Calculated properties

Within r2SCAN, Co2NiIr (I-4m2) is found to have a colour parameter L* of 84, a CIELAB a* of 0.00, a CIE b* of 0.00 and a chroma in the CIE L*a*b* colour space of 0.00.
Within r2SCAN, Ni2ZrGa (P63/mmc) is found to have a colour parameter L* of 73, a CIELAB a* of -2, a CIE b* of -5 and a chroma in the CIE L*a*b* colour space of 5.
Cu2 Fe1 Pt5 (I4/mmm) was studied in r2SCAN, where its colour parameter L* equals 86, its CIELAB a* equals -1, its CIE b* equals 3 and its chroma in the CIE L*a*b* colour space equals 4.
Au6 In1 Pd5 (Cmmm) was studied in r2SCAN, where its colour parameter L* equals 80, its CIELAB a* equals 1, its CIE b* equals 6 and its chroma in the CIE L*a*b* colour space equals 6.
Within r2SCAN, Mg2PtGa (P63/mmc) is found to have a colour parameter L* of 78, a CIELAB a* of -3, a CIE b* of 2 and a chroma in the CIE L*a*b* colour space of 4.
Ag1 Au5 Pd6 (P2/m) was studied in r2SCAN, where its colour parameter L* equals 80, its CIELAB a* equals 1, its CIE b* equals 6 and its chroma in the CIE L*a*b* colour space equals 6.
Within r2SCAN, Ga2 Ir1 La8 (C2/m) is found to have a colour parameter L* of 83, a CIELAB a* of -1, a CIE b* of 2 and a chroma in the CIE L*a*b* colour space of 2.
Pd6 Pt1 Zn1 (Fm-3m) was studied in r2SCAN, where its colour parameter L* equals 86, its CIE b* equals 7 and its chroma in the CIE L*a*b* colour space equals 7.